First-principles data

Crystal	Space group	Theory	Remark	Result
Nb16N17	No. 119	DFT-r2SCAN	-	net magnetic moment 0.00 μB/formula unit
Co3Se8	No. 148	DFT-r2SCAN	-	total spin moment 1.00 μB/formula unit
Ni2CuSe6	No. 61	DFT-r2SCAN	-	magnetic moment 0.00 μB/formula unit
CaYTe2	P-3m1	vdW-DF-cx	-	magnetic moment 0.00 μB/formula unit
Mg2RaSb2	No. 164	r2SCAN+rVV10	-	magnetic moment 0.00 μB/formula unit
SrO2	No. 139	r2SCAN+rVV10	-	magnetic moment per formula unit 0.00 μB
Sc4SeS3	No. 65	DFT-r2SCAN	-	total spin moment 0.00 μB per formula unit
WMnGa2O8	No. 65	EV93	other calculations of this phase find no net moment	magnetic moment per formula unit 3.00 μB
Ra2GdWO6	Fm-3m	r2SCAN+U	the magnetic order is undecided	total spin moment 0.00 μB/formula unit
Heusler Rh2MnGe	Fm-3m	DFT-r2SCAN	-	total magnetic moment 5.01 μB per formula unit
AlO2H	No. 36	r2SCAN+D4	-	total magnetic moment per formula unit 0.00 μ_B
cubic ZnO2	-	DFT-r2SCAN	-	net magnetic moment 0.00 μB/formula unit
Fe7Ge	No. 225	r2SCAN+rVV10	-	total spin moment 18.76 μB per formula unit
Ga3Rb	No. 119	r2SCAN+rVV10	-	total magnetic moment 0.00 μB per formula unit
Ti35W	P-6m2	DFT-r2SCAN	-	total spin moment 0.00 μB per formula unit
AlPb2AsO6	No. 146	r2SCAN+rVV10	-	magnetic moment 0.00 μB per formula unit
In5CoCe	No. 123	DFT-r2SCAN	in its own antiferromagnetic order	total spin moment 0.00 μB/formula unit
alpha-GaGeTe	-	DFT-PBE	-	magnetic moment 0.00 μB/formula unit
CrLiRbO4	No. 159	r2SCAN+U	-	total spin moment per formula unit 0.00 μB
Sn2Co2Cu	No. 51	DFT (LDA)	-	magnetic moment per formula unit 0.19 μB
Al2CsOF5	No. 109	DFT-HSE06	-	magnetic moment 0.00 μB per formula unit
VRu3Si2	P4/mmm	OFR2	doubtful	magnetic moment 0.77 μB/formula unit
MgSnAsP	I212121	r2SCAN+rVV10	-	magnetic moment per formula unit 0.00 μB
SnRa2K4As4	No. 33	r2SCAN+rVV10	-	total spin moment per formula unit 0.00 μB